When PdNiF6 (R-3) is calculated with r2SCAN, the unit-cell volume (hexagonal axes) is 279.2 Å³ and the number of formula units Z is 3. When cadmium sulfide (CdS) (P3m1, trigonal) is calculated with Stillinger-Weber (force field), the unit-cell volume is 496.8 Å³, the number of formula units Z is 10 and the volume per atom is 24.84 Å³. We ran PET-MAD-S 1.6 (machine-learned potential) on Sc2NaInSe4 (P2/m, monoclinic) and found that its unit-cell volume is 195.1 Å³ and its number of formula units Z is 1. When CaFe4Sn6 (Fmm2, orthorhombic) is calculated with r2SCAN, the unit-cell volume is 898.5 Å³, the number of atoms in the cell is 44 and the volume per atom is 20.42 Å³. When Hf3Zr6Pb2C6 (P-31m, trigonal) is calculated with r2SCAN, the unit-cell volume is 290.4 Å³, the number of formula units Z is 1 and the volume per atom is 17.08 Å³. When alpha-scandium is calculated with r2SCAN, the unit-cell volume is 49.90 Å³ and the number of atoms in the cell is 2. When HfZr2C3 (I4/mmm, tetragonal) is calculated with MACE-MPA-0 (machine-learned potential), the unit-cell volume (Z = 2) is 156.1 Å³. When Ta2C (P-31m) is calculated with PBEsol, the unit-cell volume is 122.3 Å³ and the number of formula units Z is 3. We ran MACE-MPA-0+D3(BJ) (machine-learned potential) on inverse spinel MgGa2O4 (Imma) and found that its unit-cell volume is 288.2 Å³ and its number of formula units Z is 4. When Cs2LiIr(CN)6 (Fm-3m, cubic) is calculated with r2SCAN, the unit-cell volume is 1231 Å³ and the number of atoms in the cell is 64. We ran r²SCAN+rVV10 on Au2PoS (Cm) and found that its unit-cell volume (8 atoms) is 195.4 Å³. We ran PBEsol on titanium ditelluride (TiTe2) (Fd-3m, cubic) and found that its unit-cell volume is 1258 Å³ and its number of formula units Z is 16. We ran PBE on Sr2Pd4As2SbP (P4mm, tetragonal) and found that its unit-cell volume is 207.4 Å³, its number of formula units Z is 1 and its volume per atom is 20.74 Å³. When CsBa(CO3)F (P-6m2, hexagonal) is calculated with r2SCAN, the unit-cell volume is 138.7 Å³ and the number of formula units Z is 1. We ran GFN1-xTB (tight binding) on Ga4NP2As (P3m1) and found that its unit-cell volume (8 atoms) is 164.3 Å³. When TiMoTaO6 (P-31c, trigonal) is calculated with PBEsol, the unit-cell volume (18 atoms) is 197.7 Å³. When In2AuCl3 (P-3m1, trigonal) is calculated with PBE, the unit-cell volume is 172.1 Å³ and the number of atoms in the cell is 6. When NaLa2TlS4 (P2/m, monoclinic) is calculated with PET-OMat-S (machine-learned potential), the unit-cell volume (8 atoms) is 224.8 Å³ and the volume per atom is 28.10 Å³. We ran r2SCAN on Mg2MoN3 (C2/c) and found that its unit-cell volume is 282.0 Å³ and its number of formula units Z is 4. We ran MACE-MPA-0 (machine-learned potential) on Cs2TaOCl5 (I4mm, tetragonal) and found that its unit-cell volume is 588.3 Å³, its number of formula units Z is 2 and its volume per atom is 32.68 Å³. We ran HSE06 on ZrSc3Co8Al4 (Pm-3m, cubic) (remark: doubtful) and found that its unit-cell volume (Z = 1) is 237.5 Å³. We ran PBE on Ga2PAs (P3m1) and found that its unit-cell volume is 88.94 Å³, its number of atoms in the cell is 4 and its volume per atom is 22.24 Å³. When YSc4GaN6 (Pmmm, orthorhombic) is calculated with LDA, the unit-cell volume (12 atoms) is 134.3 Å³. We ran PET-OMat-S (machine-learned potential) on Cr2As (P4/nmm, tetragonal) and found that its unit-cell volume (Z = 2) is 80.12 Å³.